| compound | symmetry | method | cell volume (8 atoms) [Å³] |
|---|---|---|---|
| SrCa₂PbTe₄ | P2/m, #10 | r2SCAN | 276.1 |